DFT results

zinc-blende SiGe in F-43m, Sn on Ge's site, an ordered alloy; DFT-HSE06 (remark: Sn_Ge(0) can rearrange into a lower defect; shallow levels aren't counted); only stable charge 0 e